Simulation summary

HfRuRhIn in P4/nmm
functional: PBEsol+DMFT
electronic heat capacity coefficient γ: 1.764 mJ/(mol K²)

TaTcIrAl in P4/nmm
functional: PBEsol+DMFT
electronic heat capacity coefficient γ: 2.120 mJ/(mol K²)

Ti$_3$MoIr$_2$ in Cmmm
functional: PBEsol+DMFT
electronic heat capacity coefficient γ: 7.572 mJ/(mol K²)

Ni2Ag2In5Bi in P3m1, +1.5% biaxial strain in the (0001) plane
functional: PBEsol+DMFT
electronic heat capacity coefficient γ: 12.10 mJ/(mol K²)

HfZrNi$_2$Au$_2$Si$_4$ in P-4m2, 1/1 superlattice
functional: PBEsol+DMFT
electronic heat capacity coefficient γ: 9.09 mJ/(mol K²)

CuClI in P-1, +1.5% [100] uniaxial strain, lateral dimensions fixed
functional: PBEsol+DMFT
electronic heat capacity coefficient γ: 2.619 mJ/(mol K²)

Zr$_4$HfVN$_6$ in C2/m
functional: PBEsol+DMFT
electronic heat capacity coefficient γ: 17.74 mJ/(mol K²)

HfTaTi$_2$O$_8$ in C2/m
functional: PBEsol+DMFT
electronic heat capacity coefficient γ: 35.75 mJ/(mol K²)

CaRu$_2$GeP in I4mm
functional: PBEsol+DMFT
electronic heat capacity coefficient γ: 6.945 mJ/(mol K²)

Ti2Cl3Br3 in Amm2
functional: PBEsol+DMFT
electronic heat capacity coefficient γ: 33.520 mJ/(mol K²)

Sr$_2$Pd$_3$O$_5$ in Cmmm
functional: PBEsol+DMFT
electronic heat capacity coefficient γ: 2.53 mJ/(mol K²)

chromium diarsenide (CrAs2) in P6$_3$/mmc
functional: PBEsol+DMFT
electronic heat capacity coefficient γ: 1.656 mJ/(mol K²)

molybdenum monocarbide (MoC) in F-43m
functional: PBEsol+DMFT
electronic heat capacity coefficient γ: 3.498 mJ/(mol K²)
measured: MoC (phase not stated): Sommerfeld coefficient = 4.4 mJ/(mol K²) (nearly stoichiometric, composition closest to 1:1)

TiCu3Al2 in P63/mmc, (10-10) surface, 3.5 Å film
functional: PBEsol+DMFT
electronic heat capacity coefficient γ: 17.382 mJ/(mol K²)

TiIr in Cmmm
functional: PBEsol+DMFT
electronic heat capacity coefficient γ: 3.804 mJ/(mol K²)

ScNiBi2 in P4/nmm, at 2 GPa
functional: PBEsol+DMFT
electronic heat capacity coefficient γ: 5.412 mJ/(mol K²)

TiWMoCo in Imm2, in the TiNbMoCo lattice
functional: PBEsol+DMFT
electronic heat capacity coefficient γ: 18.424 mJ/(mol K²)

HfZr$_5$FeAs$_2$ in Amm2
functional: PBEsol+DMFT
electronic heat capacity coefficient γ: 21.951 mJ/(mol K²)

Ni3Bi in I4/mmm
functional: PBEsol+DMFT
electronic heat capacity coefficient γ: 12.868 mJ/(mol K²)

W2MoVTe8 in P3m1, +1.5% biaxial strain in the (0001) plane
functional: PBEsol+DMFT
electronic heat capacity coefficient γ: 21.70 mJ/(mol K²)

Mg$_2$CoZn$_3$ in R-3m
functional: PBEsol+DMFT
electronic heat capacity coefficient γ: 10.032 mJ/(mol K²)

RbCo$_2$P$_2$ in I4/mmm
functional: PBEsol+DMFT
electronic heat capacity coefficient γ: 5.820 mJ/(mol K²)

(110) ScZrRuCo surface in P4mm, 6.7-Å-thick slab
functional: PBEsol+DMFT
electronic heat capacity coefficient γ: 12.368 mJ/(mol K²)

ScNb$_2$Si in P4/mmm
functional: PBEsol+DMFT
electronic heat capacity coefficient γ: 8.500 mJ/(mol K²)

Ti$_2$Nb$_3$CN$_4$ in P-6m2
functional: PBEsol+DMFT
electronic heat capacity coefficient γ: 12.92 mJ/(mol K²)

Hf4Ta2Nb2Si3Ge in C2
functional: PBEsol+DMFT
electronic heat capacity coefficient γ: 12.90 mJ/(mol K²)

MoAg in Pmma
functional: PBEsol+DMFT
electronic heat capacity coefficient γ: 5.126 mJ/(mol K²)

RhPtCu$_2$Te$_8$ in C2/m
functional: PBEsol+DMFT
electronic heat capacity coefficient γ: 12.95 mJ/(mol K²)

SrNbO3 in R-3c
functional: PBEsol+DMFT
electronic heat capacity coefficient γ: 4.220 mJ/(mol K²)

(110) LaYRhCu surface in F-43m, 9.9-Å-thick slab
functional: PBEsol+DMFT
electronic heat capacity coefficient γ: 8.480 mJ/(mol K²)

W$_2$VSnS$_8$ in Imm2, -2.25% (010) biaxial strain, out-of-plane dimension fixed
functional: PBEsol+DMFT
electronic heat capacity coefficient γ: 37.50 mJ/(mol K²)

TiNi$_2$Si$_6$ in P-3m1
functional: PBEsol+DMFT
electronic heat capacity coefficient γ: 9.090 mJ/(mol K²)